Cu16Al15SbSe16S16 (No. 5); r²SCANh; conventional cell volume (Z = 2): 2586 Å³; volume per atom: 20.20 Å³
vanadium tantalum oxide (VTaO4) (No. 109); PBEsol; conventional cell volume: 260.9 Å³; number of formula units Z: 4
U2Mn3FeGe4 (C2/m); r2SCAN; conventional cell volume: 724.0 Å³; number of atoms in the cell: 40
scandium iridium vanadium oxide (Sc3IrV4O16) (No. 12); r²SCAN+U; conventional cell volume (48 atoms): 613.4 Å³
strontium chromium vanadium oxide (Sr2CrVO6) (No. 123); PBEsol (remark: not the ground state); conventional cell volume: 110.0 Å³; number of atoms in the cell: 10
intermetallic NbAu (No. 123); PET-OMat-S (machine-learned potential); conventional cell volume: 35.50 Å³; number of atoms in the cell: 2
MoFe5 (P-62m); TM (remark: doubtful); conventional cell volume: 66.55 Å³; number of atoms in the cell: 6; volume per atom: 11.09 Å³
chalcopyrite ZnSnAs2; r²SCAN+rVV10; conventional cell volume: 399.7 Å³; number of atoms in the cell: 16